{"formula": "TiV6Mo5", "sg": "Cmmm", "xc": "GGA-PBEsol", "volume of the conventional unit cell (Z = 2) [Å³]": 337.5}
{"formula": "MgO4Sr", "sg": "C2, no. 5", "xc": "GGA-PBEsol", "volume of the conventional unit cell [Å³]": 145.2, "number of formula units Z": 2, "volume per atom [Å³]": 12.10}
{"formula": "C4F6", "sg": "R-3m, no. 166", "xc": "HSE06+D3", "remark": "doubtful: two programs disagree under rVV10", "volume of the conventional unit cell (hexagonal axes, Z = 3) [Å³]": 417.2}
{"formula": "Ni2O5P", "sg": "I41/amd, no. 141", "xc": "r²SCAN+U", "volume of the conventional unit cell [Å³]": 334.1, "number of formula units Z": 4, "volume per atom [Å³]": 10.44}
{"formula": "Cm2PoO2", "sg": "I4/mmm, no. 139", "xc": "r²SCAN", "volume of the conventional unit cell [Å³]": 211.7, "number of atoms in the cell": 10, "volume per atom [Å³]": 21.17}
{"formula": "Ga2O5Sr2", "sg": "Pbam, no. 55", "xc": "r²SCAN", "volume of the conventional unit cell (18 atoms) [Å³]": 229.9}
{"formula": "ScF3", "sg": "P63/mmc", "xc": "SevenNet-0 (machine-learned potential)", "volume of the conventional unit cell [Å³]": 80.99, "number of formula units Z": 2}
{"formula": "Ba2BiTaO6", "sg": "I4/m", "xc": "DFT-LDA", "volume of the conventional unit cell [Å³]": 301.7, "number of formula units Z": 2, "volume per atom [Å³]": 15.09}